{"formula": "La2PI2", "sg": "#164", "case": "free-standing 2D crystal, number of layers: 1", "xc": "PBE+D3(BJ)", "remark": "doubtful", "cleavage energy [J/m²]": 0.3}
{"formula": "Mo2ReS6", "sg": "#8", "case": "free-standing 2D crystal, number of layers: 1", "xc": "PBE+D3(BJ)", "cleavage energy [J/m²]": 0.6}
{"formula": "WSeTe", "sg": "#160", "case": "free-standing 2D crystal, number of layers: 1", "xc": "MACE-MPA-0+D3(BJ) (machine-learned potential)", "cleavage energy [J/m²]": 0.6}
{"formula": "InGaSeTe", "sg": "R3m", "case": "sheet, 2 layers", "xc": "PBE+D3(BJ)", "cleavage energy [J/m²]": 0.3}